First-principles data

formula; symmetry; system; functional; remark; result
orthorhombic AsIn4P3; #38; In vacancy defect (VIn), crystallographic site 2a located at 0, 0, 0; HSE; further charges may be stable; "(+/3-) defect level above the top of the valence band 0.96 eV; (+/3-) defect level below the bottom of the conduction band 0.14 eV"
monoclinic Cu2GaInSe2Te2; #5; Cu vacancy defect (VCu), 2b (0, 0.27, 0.5); HSE; -; "(0/-) defect level above the top of the valence band 0.03 eV; (0/-) defect level below the bottom of the conduction band 0.94 eV"
a-Zr18.18Al18.18O63.64; -; C interstitial (C_i), mean across sites; r²SCAN; "the same calculation in HSE06 failed its lab check; a learned potential made the glass"; "(2-/3-) defect level above the top of the valence band 3.69 eV; (3-/4-) defect level above the top of the valence band 3.03 eV; (4+/2+) defect level above the top of the valence band 1.88 eV; (2+/0) defect level above the top of the valence band 2.60 eV; (+/-) defect level above the top of the valence band 2.64 eV; (0/2-) defect level above the top of the valence band 2.75 eV"
A-type lanthanum(III) oxide; -; N–vacancy defect pair (NO–VO); HSE; a level of N_O–v_O may be missing; "(4+/2+) defect level above the top of the valence band 1.78 eV; (4+/2+) defect level below the bottom of the conduction band 3.53 eV; (2+/+) defect level above the top of the valence band 1.98 eV; (2+/+) defect level below the bottom of the conduction band 3.33 eV; (+/0) defect level above the top of the valence band 3.80 eV; (+/0) defect level below the bottom of the conduction band 1.50 eV"